Simulation summary

Crystal & Space group & Theory & Result \\
\hline
ordered CsI0.25Cl0.75 & P4/mmm, no. 123 & r2SCAN+rVV10 & calculated density 4.28 g/cm3; energy relative to the most stable decomposition products 17 meV atom⁻¹; cohesion energy 3.25 eV atom⁻¹ \\
Fr2Ta4O11 & P-3m1, no. 164 & DFT-r2SCAN & volume per atom 15.0 Å³ per atom \\
Cs3YF6 & I4/mmm, no. 139 & DFT-HSE06 & enthalpy of formation -3.37 eV atom⁻¹ \\
ThPt3 & I4/mmm, no. 139 & DFT-r2SCAN & magnetic moment 0.00 Bohr magnetons per atom \\